Q: What does r2SCAN give for SrEu(CN₂)Br₂ (space group Cm)?
A: The EFG tensor eigenvalue Vzz for Sr is 2.29 ×10²¹ V/m², the asymmetry parameter of the electric field gradient at Sr is 0.89, the absolute value of the nuclear quadrupole coupling constant of strontium is 16.9 MHz, the highest nuclear quadrupole resonance frequency of strontium is 2.62 MHz, the EFG tensor eigenvalue Vzz for Eu is 5.94 ×10²¹ V/m² and the asymmetry parameter of the electric field gradient at Eu is 0.62.

Q: What does r²SCAN+U+rVV10 give for Rb2CaVCl6 (space group Fm-3m)?
A: The EFG tensor eigenvalue Vzz for Cl is 6.42 ×10²¹ V/m², the asymmetry parameter of the electric field gradient at Cl is 0.00, the absolute value of the nuclear quadrupole coupling constant of chlorine is 12.7 MHz and the highest nuclear quadrupole resonance frequency of chlorine is 6.34 MHz.

Q: What does r²SCAN+rVV10 give for RbAgThS₃ (space group Cmcm)?
A: The EFG tensor eigenvalue Vzz for Th is -16.5 ×10²¹ V/m², the asymmetry parameter of the electric field gradient at Th is 0.73, the absolute value of the nuclear quadrupole coupling constant of thorium is 1244 MHz and the highest nuclear quadrupole resonance frequency of thorium is 344 MHz.

Task: estimate the r2SCAN result for Cu₆Zn₃Ga (space group P2₁/m).
Answer: EFG tensor eigenvalue Vzz for Ga 0.66 ×10²¹ V/m², asymmetry parameter of the electric field gradient at Ga 0.43, absolute value of the nuclear quadrupole coupling constant of gallium 2.72 MHz and highest nuclear quadrupole resonance frequency of gallium 1.40 MHz

Q: What does r2SCAN give for YPt7Sn2Ge2 (space group I4/mmm)?
A: The EFG tensor eigenvalue Vzz for Y is -3.97 ×10²¹ V/m², the asymmetry parameter of the electric field gradient at Y is 0.00, the EFG tensor eigenvalue Vzz for Sn is -1.10 ×10²¹ V/m², the asymmetry parameter of the electric field gradient at Sn is 0.00, the EFG tensor eigenvalue Vzz for Ge is -8.82 ×10²¹ V/m² and the asymmetry parameter of the electric field gradient at Ge is 0.00.

Q: What does r²SCAN+U give for Ni2GeO4 (space group Fd-3m)?
A: The EFG tensor eigenvalue Vzz for Ni is 0.159 ×10²¹ V/m², the asymmetry parameter of the electric field gradient at Ni is 0.02, the absolute value of the nuclear quadrupole coupling constant of nickel is 0.623 MHz, the highest nuclear quadrupole resonance frequency of nickel is 0.311 MHz, the EFG tensor eigenvalue Vzz for Ge is 0.069 ×10²¹ V/m² and the asymmetry parameter of the electric field gradient at Ge is 0.00.

Q: What does r2SCAN give for RhPt₃Ga₂ (space group Pmc2₁)?
A: The EFG tensor eigenvalue Vzz for Rh is -2.95 ×10²¹ V/m² and the asymmetry parameter of the electric field gradient at Rh is 0.57.

Q: What does r2SCAN give for Y₆Cu₅Al (space group Cmmm)?
A: The EFG tensor eigenvalue Vzz for Al is 0.51 ×10²¹ V/m², the asymmetry parameter of the electric field gradient at Al is 0.98, the absolute value of the nuclear quadrupole coupling constant of aluminum is 1.82 MHz and the highest nuclear quadrupole resonance frequency of aluminum is 0.484 MHz.

Task: estimate the r2SCAN result for Ba₂RuO₅ (space group P4/mmm).
Answer: EFG tensor eigenvalue Vzz for Ba 10.1 ×10²¹ V/m², asymmetry parameter of the electric field gradient at Ba 0.29, absolute value of the nuclear quadrupole coupling constant of barium 57.9 MHz, highest nuclear quadrupole resonance frequency of barium 29.3 MHz, EFG tensor eigenvalue Vzz for Ru -1.16 ×10²¹ V/m² and asymmetry parameter of the electric field gradient at Ru 0.00

Task: estimate the r²SCAN+rVV10 result for RbTlCaBr6 (space group P-31c).
Answer: EFG tensor eigenvalue Vzz for Rb -0.63 ×10²¹ V/m², asymmetry parameter of the electric field gradient at Rb 0.00, absolute value of the nuclear quadrupole coupling constant of rubidium 2.03 MHz, highest nuclear quadrupole resonance frequency of rubidium 1.02 MHz, EFG tensor eigenvalue Vzz for Tl -1.82 ×10²¹ V/m² and asymmetry parameter of the electric field gradient at Tl 0.00

Task: estimate the r2SCAN result for Ti₆CO₂N₃ (space group C2/m).
Answer: EFG tensor eigenvalue Vzz for C -0.22 ×10²¹ V/m², asymmetry parameter of the electric field gradient at C 0.09, EFG tensor eigenvalue Vzz for O 0.16 ×10²¹ V/m², asymmetry parameter of the electric field gradient at O 0.89, absolute value of the nuclear quadrupole coupling constant of oxygen 0.097 MHz and highest nuclear quadrupole resonance frequency of oxygen 0.026 MHz

Q: What does r2SCAN give for AgIn(SeO₄)₂ (space group R-3)?
A: The EFG tensor eigenvalue Vzz for Se is -6.95 ×10²¹ V/m² and the asymmetry parameter of the electric field gradient at Se is 0.00.

Task: estimate the r²SCAN+rVV10 result for LiAlTeSe (space group Cc).
Answer: EFG tensor eigenvalue Vzz for Li 0.068 ×10²¹ V/m², asymmetry parameter of the electric field gradient at Li 0.43, absolute value of the nuclear quadrupole coupling constant of lithium 0.066 MHz, highest nuclear quadrupole resonance frequency of lithium 0.034 MHz, EFG tensor eigenvalue Vzz for Al 0.198 ×10²¹ V/m² and asymmetry parameter of the electric field gradient at Al 0.71

Q: What does r2SCAN give for Y2NiAl2 (space group Immm)?
A: The EFG tensor eigenvalue Vzz for Al is -1.45 ×10²¹ V/m², the asymmetry parameter of the electric field gradient at Al is 0.81, the absolute value of the nuclear quadrupole coupling constant of aluminum is 5.14 MHz and the highest nuclear quadrupole resonance frequency of aluminum is 1.40 MHz.

Q: What does r2SCAN give for ordered Ba₀.₅Ca₀.₅CdF₄ (space group Pmmm)?
A: The EFG tensor eigenvalue Vzz for Ba is -7.26 ×10²¹ V/m², the asymmetry parameter of the electric field gradient at Ba is 0.12, the absolute value of the nuclear quadrupole coupling constant of barium is 41.4 MHz, the highest nuclear quadrupole resonance frequency of barium is 20.8 MHz, the EFG tensor eigenvalue Vzz for Ca is -1.55 ×10²¹ V/m² and the asymmetry parameter of the electric field gradient at Ca is 0.78.

Task: estimate the r2SCAN result for NdNiGe₂ (space group Cmcm).
Answer: EFG tensor eigenvalue Vzz for Ni 0.97 ×10²¹ V/m², asymmetry parameter of the electric field gradient at Ni 0.69, absolute value of the nuclear quadrupole coupling constant of nickel 3.81 MHz and highest nuclear quadrupole resonance frequency of nickel 2.05 MHz